DFT results

AlInN₂ (R3̄m) / DFT-PBEsol / energy of formation -0.49 eV/atom
antiperovskite Sc3AlC (Pm-3m) / DFT-r2SCAN / energy of formation -0.74 eV/atom
TaXeF7 (P21) / r2SCAN+D4 / energy of formation -2.53 eV/atom
Ni₂AgIn (Fm3̄m) / DFT-PBE (remark: doubtful: it includes the strain energy of another functional's geometry) / energy of formation 0.04 eV/atom
LiGaH4 (P21/c) / r2SCAN+rVV10 / energy of formation -0.05 eV/atom
Hg₃Te₂At₂ (I2₁2₁2₁) / r2SCAN+rVV10 / energy of formation -0.21 eV/atom
MoFeP (Pnma) / DFT-r2SCAN / energy of formation -0.46 eV/atom
Ti3SnS8, sheet / DFT-r2SCAN / energy of formation -1.20 eV/atom